With PBEsol+DMFT, we obtain for Hf4NiGe (space group I422) a Sommerfeld coefficient γ of 19.716 mJ/(mol K²). With r2SCAN+U, we obtain for CrV(PO$_4$)$_2$F$_2$ (space group P-1, No. 2) a heat capacity at 50 K and constant volume of 24 J/(mol K), a heat capacity at 100 K and constant volume of 81 J/(mol K), a heat capacity at 200 K and constant volume of 175 J/(mol K), a heat capacity at 298 K and constant volume of 231 J/(mol K), a heat capacity at 600 K and constant volume of 305 J/(mol K) and a heat capacity at 1000 K and constant volume of 332 J/(mol K). Calculations on La2Pt3AgGe4 (space group P-4m2) with DFT-r2SCAN yield a hull distance of 14 meV/atom, a cohesive energy E$_c$ of 5.24 eV atom⁻¹, a density of states at the Fermi level of 0.45 per eV per atom, a bare Sommerfeld coefficient of 10.5 mJ/(mol K²), a ρ of 10.58 g/cm^3 and a DFT+SOC formation energy of -0.902 eV atom⁻¹. Experiment gives unstrained Pt0.5Ni0.5 (alloy, disordered fcc, Fm-3m) a Sommerfeld coefficient of 12.81 mJ/(mol K²) (polycrystal, disordered, low-temperature specific heat). With PBEsol+DMFT, we obtain for NiPt (space group R-3m) (+2.25% biaxial strain in the (10-10) plane, other dimensions held) a Sommerfeld coefficient γ of 28.10 mJ/(mol K²). Calculations on Sr$_2$WTiO$_6$ (space group C2/m, No. 12) with PBEsol+DMFT yield a Sommerfeld coefficient γ of 8.68 mJ/(mol K²). Calculations on NiPd$_4$CuGa$_2$ (space group P4/mmm, No. 123) with DFT-r2SCAN yield a hull distance of 53 meV/atom, a cohesive energy E$_c$ of 4.26 eV atom⁻¹, a density of states at the Fermi level of 0.46 per eV per atom, a bare Sommerfeld coefficient of 8.64 mJ/(mol K²) and a ρ of 10.5 g/cm^3. Calculations on CoAlGe (space group P4/nmm, No. 129) (+2% biaxial (110) strain at constant perpendicular cell length) with PBEsol+DMFT yield a Sommerfeld coefficient γ of 6.573 mJ/(mol K²). With DFT-r2SCAN, we obtain for La6CrGe2S14 (space group P1) a phonon entropy at 50 K of 74 J/(mol K), a phonon entropy at 100 K of 237 J/(mol K), a phonon entropy at 200 K of 522 J/(mol K), a phonon entropy at 298 K of 722 J/(mol K), a phonon entropy at 600 K of 1106 J/(mol K) and a phonon entropy at 1000 K of 1394 J/(mol K). With DFT-PBEsol, we obtain for delafossite copper indium oxide (CuInO2) a heat capacity at constant pressure (300 K) of 80.84 J/(mol K) and a 298.15 K entropy of 97.72 J/(mol K). Calculations on Hf$_2$CoN (space group Cmcm, No. 63) with PBEsol+DMFT yield a Sommerfeld coefficient γ of 7.960 mJ/(mol K²). With DFT-r2SCAN, we obtain for non-crystalline Ta$_{61}$Co$_{22}$Al$_9$Si$_8$ (remark: a learned potential made the glass; some cells are partly ordered) a lattice vibrational entropy at 300 K of 4.19 k_B per atom and a zero-point energy of 31.9 meV/atom. With DFT-r2SCAN, we obtain for HfTi$_2$PdN (space group P4/mmm, No. 123) a hull distance of 62 meV/atom, a cohesive energy E$_c$ of 6.01 eV atom⁻¹, a density of states at the Fermi level of 0.47 per eV per atom, a bare Sommerfeld coefficient of 5.50 mJ/(mol K²), a ρ of 8.91 g/cm^3 and a DFT+SOC formation energy of -1.087 eV atom⁻¹. With DFT-r2SCAN, we obtain for V$_5$Ru$_2$ (space group C2/m, No. 12) a hull distance of 0.0 meV/atom, a cohesive energy E$_c$ of 5.50 eV atom⁻¹, a density of states at the Fermi level of 0.61 per eV per atom, a bare Sommerfeld coefficient of 10.01 mJ/(mol K²) and a ρ of 8.23 g/cm^3. With DFT-r2SCAN, we obtain for Ti$_5$Pd$_6$Zn (space group Immm, No. 71) a hull distance of 28 meV/atom, a cohesive energy E$_c$ of 4.68 eV atom⁻¹, a density of states at the Fermi level of 0.78 per eV per atom, a bare Sommerfeld coefficient of 22.0 mJ/(mol K²) and a ρ of 8.60 g/cm^3. With PBEsol+DMFT, we obtain for L12 PtNi3 (space group Pm-3m) a Sommerfeld coefficient γ of 41.00 mJ/(mol K²). With r2SCAN+rVV10, we obtain for Ag$_2$MgSnTe$_4$ (space group I-42m, No. 121) a phonon entropy at 50 K of 84.0 J/(mol K), a phonon entropy at 100 K of 173.6 J/(mol K), a phonon entropy at 200 K of 292.8 J/(mol K), a phonon entropy at 298 K of 368.8 J/(mol K), a phonon entropy at 600 K of 505.6 J/(mol K) and a phonon entropy at 1000 K of 607.2 J/(mol K). Calculations on FeV$_3$O$_8$ (space group Cm, No. 8) with r2SCAN+U yield a heat capacity at 50 K and constant volume of 20 J/(mol K), a heat capacity at 100 K and constant volume of 77 J/(mol K), a heat capacity at 200 K and constant volume of 170 J/(mol K), a heat capacity at 298 K and constant volume of 220 J/(mol K), a heat capacity at 600 K and constant volume of 274 J/(mol K) and a heat capacity at 1000 K and constant volume of 289 J/(mol K). With DFT-r2SCAN, we obtain for barium zinc pyrophosphate (BaZnP2O7) (space group P-1, No. 2) a phonon entropy at 50 K of 20 J/(mol K), a phonon entropy at 100 K of 63 J/(mol K), a phonon entropy at 200 K of 144 J/(mol K), a phonon entropy at 298 K of 210 J/(mol K), a phonon entropy at 600 K of 360 J/(mol K) and a phonon entropy at 1000 K of 487 J/(mol K). With DFT-r2SCAN, we obtain for Li3AlH6 (space group R-3) a phonon entropy at 50 K of 2 J/(mol K), a phonon entropy at 100 K of 15 J/(mol K), a phonon entropy at 200 K of 55 J/(mol K), a phonon entropy at 298 K of 96 J/(mol K), a phonon entropy at 600 K of 203 J/(mol K) and a phonon entropy at 1000 K of 308 J/(mol K). With DFT-r2SCAN, we obtain for Rh$_2$CoAl (space group P4/mmm, No. 123) a hull distance of 50 meV/atom, a cohesive energy E$_c$ of 5.35 eV atom⁻¹, a density of states at the Fermi level of 0.55 per eV per atom, a bare Sommerfeld coefficient of 5.16 mJ/(mol K²) and a ρ of 9.30 g/cm^3. With r2SCAN, harmonic, we obtain for TaNiGa (space group Cmcm, No. 63) a vibrational contribution to the entropy at 298 K using the r²SCAN functional of 95.7 J/(mol K), a r2SCAN frequency of the highest-lying Γ phonon before the LO-TO correction of 357 cm-1, a frequency of the leading phonon instability in r²SCAN (negative, 0 if no mode is unstable) of 0 cm-1, a r2SCAN wavenumber of the lowest Γ-point optical phonon (negative when imaginary) of 91 cm-1, a mode-averaged phonon frequency ω$_{avg}$ from the r2SCAN meta-GGA of 175 cm-1 and a r2SCAN zero-point vibrational energy of 32.6 meV/atom. Calculations on TiMnCoGe (space group F-43m, No. 216) with DFT-r2SCAN yield a heat capacity at 50 K and constant volume of 8.8 J/(mol K), a heat capacity at 100 K and constant volume of 41.6 J/(mol K), a heat capacity at 200 K and constant volume of 77.6 J/(mol K), a heat capacity at 298 K and constant volume of 88.8 J/(mol K), a heat capacity at 600 K and constant volume of 96.8 J/(mol K) and a heat capacity at 1000 K and constant volume of 98.8 J/(mol K). Calculations on Ir2CoNi (space group C2/m) (-0.75% uniaxial strain along [100]) with PBEsol+DMFT yield a Sommerfeld coefficient γ of 32.320 mJ/(mol K²). Calculations on Y$_6$AsTe$_3$Se$_2$ (space group C2/m, No. 12) with r2SCAN+rVV10 yield a hull distance of 23 meV/atom, a cohesive energy E$_c$ of 5.31 eV atom⁻¹, a density of states at the Fermi level of 0.36 per eV per atom, a bare Sommerfeld coefficient of 10.2 mJ/(mol K²), a ρ of 6.01 g/cm^3 and a DFT+SOC formation energy of -1.801 eV atom⁻¹. With r2SCAN+rVV10, we obtain for K$_3$Cr$_3$TaSe$_8$ (space group R-3m, No. 166) a hull distance of 42 meV/atom, a cohesive energy E$_c$ of 4.00 eV atom⁻¹, a density of states at the Fermi level of 0.16 per eV per atom, a bare Sommerfeld coefficient of 5.7 mJ/(mol K²), a ρ of 4.90 g/cm^3 and a DFT+SOC formation energy of -1.066 eV atom⁻¹. With DFT-r2SCAN, we obtain for Sr5V3O12Br (space group P63/m) a heat capacity at 50 K and constant volume of 109 J/(mol K), a heat capacity at 100 K and constant volume of 229 J/(mol K), a heat capacity at 200 K and constant volume of 349 J/(mol K), a heat capacity at 298 K and constant volume of 410 J/(mol K), a heat capacity at 600 K and constant volume of 483 J/(mol K) and a heat capacity at 1000 K and constant volume of 508 J/(mol K). Calculations on BaZrPd$_2$Sb$_2$ (space group P-3m1, No. 164) with r2SCAN+rVV10 yield a hull distance of 0.0 meV/atom, a cohesive energy E$_c$ of 4.76 eV atom⁻¹, a density of states at the Fermi level of 0.43 per eV per atom, a bare Sommerfeld coefficient of 6.06 mJ/(mol K²), a ρ of 7.72 g/cm^3 and a DFT+SOC formation energy of -0.975 eV atom⁻¹. When MnS (Fm-3m) is measured, the heat capacity is 50 J/(mol K) (298 K). With r2SCAN, quasi-harmonic to first order, at constant pressure, with the electrons' part, if any, we obtain for β-manganese(II) sulfide (MnS) (space group F-43m, No. 216) a C$_p$(300 K) from r2SCAN of 45.4 J/(mol K). Calculations on Ba3Ge2Bi2 (space group Immm) with r2SCAN+rVV10 yield a hull distance of 138 meV/atom, a cohesive energy E$_c$ of 3.61 eV atom⁻¹, a density of states at the Fermi level of 0.42 per eV per atom, a bare Sommerfeld coefficient of 7.00 mJ/(mol K²), a ρ of 6.31 g/cm^3 and a DFT+SOC formation energy of -0.768 eV atom⁻¹. With PBEsol+DMFT, we obtain for W$_2$MoVTe$_8$ (space group P3m1, No. 156) a Sommerfeld coefficient γ of 20.66 mJ/(mol K²). With DFT-r2SCAN, we obtain for Y$_2$Pd$_9$In (space group P4/mmm, No. 123) a hull distance of 9 meV/atom, a cohesive energy E$_c$ of 4.71 eV atom⁻¹, a density of states at the Fermi level of 0.43 per eV per atom, a bare Sommerfeld coefficient of 12.1 mJ/(mol K²) and a ρ of 10.31 g/cm^3. Calculations on Cs2CrPu2Se6 (space group C2/m) with r2SCAN+rVV10 yield a hull distance of 58 meV/atom, a cohesive energy E$_c$ of 4.12 eV atom⁻¹, a density of states at the Fermi level of 0.62 per eV per atom, a bare Sommerfeld coefficient of 16.1 mJ/(mol K²), a ρ of 5.92 g/cm^3 and a DFT+SOC formation energy of -1.490 eV atom⁻¹.